orthorhombic MgScO(BO₃) (Pnma) by HSE → calculated band gap 6.42 eV
monoclinic NiPuBr₆ (C2/m) by r²SCAN+U+rVV10 → hole density of states mass 4.5 m_e, effective density of valence states at 300 K 2.4e+20 per cm³, distance to the next valence band of its spin 0.00 eV
monoclinic Bi₂Sn₄Se₇ (C2/m) by HSE06 with spin–orbit coupling → undoped Seebeck coefficient (300 K) -59 μV/K, undoped Seebeck coefficient (600 K) -51 μV/K, undoped Seebeck coefficient (900 K) -43 μV/K
orthorhombic Co₂N (Pnnm), sheared by +5.4% between the [010] and [100] axes by HISS (remark: doubtful: it relaxed to a cell whose proportions differ from the given one's by over 8%) → density of states within about 0.2 eV of the Fermi level 0.358 states/eV per atom, energy relative to the unstrained cell 12.63 meV/atom, shear stress 8.585 GPa